DFT results

r2SCAN+rVV10 run on zinc-blende ZnTe(110)/γ-Sr2GeSe4(100) interface finished: work of separation per unit area = 0.60 J/m^2, shortest interfacial contact distance = 2.49 angstrom, interface dipole = 1.12 eV
r2SCAN+rVV10 run on Fm-3m Pt(100) on Pm-3m Ba3SnO(100), fit 2 finished: work of separation per unit area = 3.02 J/m^2, shortest interfacial contact distance = 2.71 angstrom, ΔΦ (Pt relative to Ba3SnO) = 2.85 eV
r2SCAN+rVV10 run on orthorhombic ZrPtGe(001)/bcc V(110) interface finished: work of separation per unit area = 4.47 J/m^2, shortest interfacial contact distance = 2.40 angstrom, ΔΦ (ZrPtGe relative to V) = -0.441 eV
r2SCAN+rVV10 run on tetragonal BaO2(001)/rhombohedral Ba3As2O8(01-12) interface finished: work of separation per unit area = 0.57 J/m^2, shortest interfacial contact distance = 2.56 angstrom, interface dipole = 0.30 eV
r2SCAN+rVV10 run on Pm-3m RbMnF3(100) on Im-3 IrP3(100) finished: work of separation per unit area = 0.65 J/m^2, shortest interfacial contact distance = 2.44 angstrom, interface dipole = -0.99 eV
r2SCAN+rVV10 run on tetragonal TiAl3(112)/hexagonal NbB2(11-20) interface finished: work of separation per unit area = 3.51 J/m^2, shortest interfacial contact distance = 2.23 angstrom, ΔΦ (TiAl3 relative to NbB2) = -0.519 eV
r2SCAN+rVV10 run on fcc Au(100)/monoclinic Y2GeO5(10-1) interface (remark: this method failed a lab check: work of separation) finished: work of separation per unit area = 0.738 J/m^2
r2SCAN+rVV10 run on tetragonal TiAlN2(001) [rock salt (100)]/sodalite-type Ca4Al6O13(100) interface (remark: this method failed a lab check: work of separation) finished: work of separation per unit area = 1.00 J/m^2
r2SCAN+rVV10 run on monoclinic CaTiSiO5(100)/trigonal CaCd2Sb2(10-11) interface finished: work of separation per unit area = 0.630 J/m^2, shortest interfacial contact distance = 2.27 angstrom
r2SCAN+rVV10 run on rhombohedral Bi(0001)/tetragonal ZnGeP2(110) interface (remark: this method failed a lab check: work of separation) finished: work of separation per unit area = 0.47 J/m^2
r2SCAN+rVV10 run on hexagonal WN(10-10)/zircon-type ZrSiO4(110) interface (remark: this method failed a lab check: work of separation) finished: work of separation per unit area = 1.16 J/m^2
r2SCAN+rVV10 run on hexagonal TaB2(10-12)/cubic MgTe2(100) interface (remark: this method failed a lab check: work of separation) finished: work of separation per unit area = 1.78 J/m^2